DFT results

Compound	Symmetry	System	Method	Remark	Result
SmCoO3	Pnma	(010) surface, ending in half a plane of Co over O, from the bulk band edges	r²SCAN+U	4f levels left out	CBM depth below vacuum 4.56 eV
NiSi2(111)–1L TiS3 interface	-	-	r²SCAN+rVV10	the sheet didn't stay whole	work per unit area to rigidly separate the interface 1.535 J/m2; out-of-plane spacing between the 2D layer and the electrode 2.279 angstrom; contact work function 4.760 eV
monoclinic Sr5PdPt	P21/m, No. 11	-	r2SCAN meta-GGA	-	density of electronic states at ε_F 0.52 per eV per atom
orthorhombic Ba3CoRu2O9	Cmcm, No. 63	at 300 K	r²SCAN+U	-	frequency at which the normalised accumulated lattice thermal conductivity reaches 50% 57 cm^-1; frequency at which the normalised accumulated lattice thermal conductivity reaches 90% 193 cm^-1